Compound  Symmetry  Theory  Result  expt.
cubic Laves phase Be2Ta  -  AM05  formation energy -0.2 eV per atom  -
Os2YGe2  I4/mmm  DFT-r2SCAN  computed energy gap 0.0 eV  -
α-FeSO4  Cmcm  PBE+U  maximum spin magnetic moment on a single atom 3.713 Bohr magnetons  ordered moment = 4.1 μB (orthorhombic, for Fe, 4.2 K)
LiPaRh2  Fm-3m  DFT-r2SCAN  density ρ 10.83 g/cm^3; energy above the lowest-energy combination of other phases 159 meV per atom; cohesive energy 5.29 eV per atom; DOS(E_F) 0.95 per eV per atom  -
Zn3S2Se  I-4m2  PBEsol+D3  electron effective mass 0.16 m_e  -
berdesinskiite (V2TiO5)  -  DFT-r2SCAN  density ρ 4.59 g/cm^3; energy above the lowest-energy combination of other phases 16 meV per atom; cohesive energy 6.42 eV per atom  density = 4.536 g/cm³ (berdesinskiite, from X-ray cell)
SrLiSb  Pnma  DFT-HSE06  computed energy gap 1.2 eV  -
La4N2Te3  Pnnm  SevenNet-l3i5 (machine-learned potential)  VRH shear modulus G 22.24 GPa; E_Hill 57.58 GPa; polycrystalline Poisson's ratio ν (Hill average) 0.294; longitudinal acoustic velocity (polycrystalline average) 3.620 km/s; S-wave velocity of the polycrystalline material 1.954 km/s; Debye temperature derived from elastic moduli 207.6 K  -